Simulation summary

LDA+U gives GdTlS2 (R-3m) a maximum spin magnetic moment on a single atom of 6.878 μ_B.
DFT-r2SCAN gives Ba3NiO4 (R-3c) (uniaxial [11-20] strain of +2.4%) a maximum spin magnetic moment on a single atom of 1.376 μ_B, an E_strain of 3.194 meV atom⁻¹ and a uniaxial stress (+ tensile, − compressive) of 2.219 GPa.
LDA+U predicts that NiC2N2Se2 (C2/m) has a maximum spin magnetic moment on a single atom of 1.371 μ_B.
rMS-RPBEl gives TaMnRhPt (Pmmm) (spin-parallel state) a maximum spin magnetic moment on a single atom of 3.116 μ_B.
HSE12s gives the (001) FeTeO3F surface (P2_1/c) (film thickness 18.5 Å) (remark: not the ground state) a maximum spin magnetic moment on a single atom of 4.279 μ_B.
DFT-r2SCAN predicts that VSnO4 (Cmmm) (1/1 superlattice) has a maximum spin magnetic moment on a single atom of 0.884 μ_B.
DFT-HSE06 gives MnGaO3 (P6_3/mmc) (lattice parameters set to NiGaO3 values) a maximum spin magnetic moment on a single atom of 3.803 μ_B.
DFT-HSE06 predicts that Hf2NbCr2N5 (R3m) has a maximum spin magnetic moment on a single atom of 2.682 μ_B.
rVV10 gives VTe2 (P-6m2) a maximum spin magnetic moment on a single atom of 1.026 μ_B.
DFT-HSE06 predicts that CuCrSe2 (R3m) (at 15 GPa) has a maximum spin magnetic moment on a single atom of 2.971 μ_B.
DFT-HSE06 predicts that CuZnHgBO4 (I-4) has a maximum spin magnetic moment on a single atom of 0.002 μ_B.
DFT-r2SCAN predicts that AlNiF6 (R-3) (remark: doubtful: two programs disagree under PBEsol) has a maximum spin magnetic moment on a single atom of 2.259 μ_B.
DFT-r2SCAN gives Hf2MoO6 (C2/m) (remark: doubtful: the result may have an error that comes from the set-up or the analysis) a maximum spin magnetic moment on a single atom of 1.308 μ_B.
r2SCAN+rVV10 gives FeGeO2 (P4/nmm) (lattice parameters set to SnGeO2 values) a maximum spin magnetic moment on a single atom of 3.644 μ_B.
optPBE-vdW predicts that the (100) Sr2MnTeO6 surface (I4/m) (film thickness 11.2 Å) (remark: not the ground state) has a maximum spin magnetic moment on a single atom of 3.531 μ_B.
vdW-DF-cx gives MoI3 (C2/m) a maximum spin magnetic moment on a single atom of 2.481 μ_B.
DFT-r2SCAN gives HgMnSSe (Cm) (lattice parameters set to HgZnSSe values) a maximum spin magnetic moment on a single atom of 4.395 μ_B.
PBEsol+SOC gives Cs2PuCl6 (P-3m1) a maximum spin magnetic moment on a single atom of 3.830 μ_B and a magnitude of the largest atomic orbital magnetic moment of 3.130 μ_B.
DFT-PBEsol gives Ru2Ir9Co (P4/mmm) (remark: doubtful) a maximum spin magnetic moment on a single atom of 0.593 μ_B.